First-principles data

formula  space group  case  theory  remark  result
BaLa2Se4  Cmcm  -  r2SCAN+rVV10  -  elastic constant C44 19.4 GPa; elastic constant C55 17.9 GPa; elastic constant C66 32.9 GPa
Ag5Au6In  Immm  -  DFT-r2SCAN  -  main component V_zz of the EFG tensor at In 2.20 ×10²¹ V/m²; In-site field-gradient asymmetry parameter 0.89; absolute value of eQV_zz/h at the indium nucleus 41.0 MHz; max. NQR freq. (In) 6.37 MHz
Mg14ZrCu  Amm2  -  DFT-r2SCAN  -  N_4d(E_F) of Zr in states/(eV·Zr atom) 1.87; N_3d(E_F) of Cu in states/(eV·Cu atom) 0.11
Sr7Y6SF30  R-3  -  DFT-r2SCAN  without LO-TO splitting  maximum zone-center phonon frequency (no LO-TO splitting) 464 1/cm
Ba3Sr3Bi2N2  P63/mmc  evaluated at temperature T = 300 K  r2SCAN+rVV10  -  50% quantile of the κ_L-weighted phonon frequency distribution for a 100 nm grain size 46 1/cm; 90% quantile of the κ_L-weighted phonon frequency distribution for a 100 nm grain size 254 1/cm
Ca2Rh6B  Fm-3m  -  DFT-r2SCAN  -  formation energy from the elements -0.4 eV per atom
Co7Sn  Fm-3m  under uniaxial strain of +2.4% in the [110] direction, other dimensions fixed  LAK  -  electronic density of states near the Fermi level (within about 0.2 eV) 0.757 states/eV per atom; spin polarisation in the vicinity of the Fermi level -62.31 %; maximum spin magnetic moment on a single atom 1.993 Bohr magnetons
Rh2In3  P-3m1  -  DFT-r2SCAN  -  real permittivity ε′ at 633 nm -6.1; ε″(633 nm) 13
Ba3SeS2  Immm  -  r2SCAN+rVV10  -  G 25.5 GPa; Young's modulus of elasticity 64.1 GPa; Poisson's ratio 0.26; density ρ 4.55 g/cm3; hydrostatic bulk modulus 44.4 GPa; A_U 1.0
As4Se3  Pnma  Ge on As's site  the study of a defect (r2SCAN+rVV10, against HSE06's band edges)  -  E_form (mid-gap Fermi level, growth conditions favoring the defect) 0.60 eV
Ca2Cu2In  Immm  -  HSE12s  -  calculated energy band gap 0.0 eV
RbAlTi3O8  Cm  -  DFT-HSE06  -  calculated direct band gap 4.28 eV; bandgap calculated with spin–orbit coupling (SOC) 4.26 eV
La4PNTe2  P2/m  -  r2SCAN+rVV10  -  density of electronic states at ε_F 0.42 per eV per atom
Ti2MoPt  Fm-3m  -  DFT-r2SCAN  -  density of electronic states at ε_F 0.35 per eV per atom
Y4AuTe3  Pm-3m  -  r2SCAN+rVV10  -  magnetic moment per atom 0.2 μ_B/atom
Ba2Zn3In4Ga  P-4m2  -  DFT-r2SCAN  -  N_5d(E_F) of Ba in states/(eV·Ba atom) 0.44; N_3d(E_F) of Zn in states/(eV·Zn atom) 0.009; N_5s(E_F) of In in states/(eV·In atom) 0.040; N_5p(E_F) of In in states/(eV·In atom) 0.43; N_4s(E_F) of Ga in states/(eV·Ga atom) 0.034; N_4p(E_F) of Ga in states/(eV·Ga atom) 0.22
K2MoF5  C2/c  -  DFT-HSE06  -  calculated direct band gap 4.04 eV; bandgap calculated with spin–orbit coupling (SOC) 3.91 eV
AuNb2Te4  C2/m  -  r2SCAN+rVV10  -  R(450 nm) 48 %; R(550 nm) 44 %; R(633 nm) 44 %; R(650 nm) 44 %
Ti4GeC3 MAX phase  -  -  DFT-r2SCAN  -  Im ε_inter at ħω = 0.5 eV 23; Im ε_inter at ħω = 0.75 eV 31; Im ε_inter at ħω = 1 eV 32; Im ε_inter at ħω = 1.25 eV 27; Im ε_inter at ħω = 1.5 eV 24; Im ε_inter at ħω = 2 eV 24
Mg2CdZnTe4  P-4m2  (110) biaxial strain, ε_∥ = +3%, ε_⊥ = 0  LDA+U  doubtful  total (electronic + ionic) dielectric constant 10
Rb6HgBr8  R-3  -  r2SCAN+rVV10  -  main component V_zz of the EFG tensor at Rb 1.67 ×10²¹ V/m²; Rb-site field-gradient asymmetry parameter 0.92; absolute value of eQV_zz/h at the rubidium nucleus 5.40 MHz; max. NQR freq. (Rb) 3.05 MHz
KNaGe2O3  R32  -  DFT-r2SCAN  -  magnetic moment per atom 0.0 μ_B/atom
Ru2Co2Cu4Al7Cd  I4mm  near pair  DFT-PBEsol  -  electronic density of states near the Fermi level (within about 0.4 eV) 0.345 states/eV per atom
K4CdBi2  C2221  -  r2SCAN+rVV10  -  main component V_zz of the EFG tensor at Cd -26.9 ×10²¹ V/m²; Cd-site field-gradient asymmetry parameter 0.01; main component V_zz of the EFG tensor at Bi 37.6 ×10²¹ V/m²; Bi-site field-gradient asymmetry parameter 0.17; absolute value of eQV_zz/h at the bismuth nucleus 384 MHz; max. NQR freq. (Bi) 63.9 MHz
In4S3  Pnnm  -  r2SCAN+rVV10 and r2SCAN  -  average LO phonon energy 22 meV
In4Se3S  -  sheet  r2SCAN+D3(BJ)  doubtful  EA 4.3 eV
CuBe2AlO4  P-3m1  -  DFT-HSE06  -  calculated direct band gap 3.78 eV
GeSb2Se4  R3m  -  r2SCAN+rVV10 shifted to the HSE06 gap  -  calculated optical absorption onset relative to E_g 0.01 eV; direct absorption edge (α = 10 μm⁻¹) 0.87 eV; direct optical absorption coefficient α at λ = 589 nm 72 per μm; ideal solar cell efficiency for a 0.5 μm thick absorber with direct absorption only 5.9 %
aluminium cyclohexaphosphate (AlP3O9)  -  neutral P-site vacancy (VP), 4e (0.42, 0.61, 0.21), P-rich environment  DFT-r2SCAN  -  formation energy without structural relaxation 15.96 eV
Sr7GeN6  Pbcn  N-site vacancy (VN), 8d: 0.04, 0.4, 0.36  r2SCAN with HSE06 band edges  further charges may be stable  ZPL (e⁻ capture at q = +2) 1.26 eV; relaxation energy for electron capture in charge state +2 0.54 eV; avg. phonon energy (e⁻ capture at q = +2) 41 meV; lower limit on the Huang–Rhys factor for electron capture by a center of charge +2 13.4; classical electron capture barrier ΔE_b (initial charge +2) 0.24 eV; PL peak position for radiative electron capture by the +2 charge state 0.72 eV
BaVO2(AsO4)  P21/c  -  DFT-r2SCAN  -  mean atomic volume 15 Å³/atom
PbMgCd2Zn2Se6  Cm  -  DFT-PBEsol  -  total (electronic + ionic) dielectric constant 13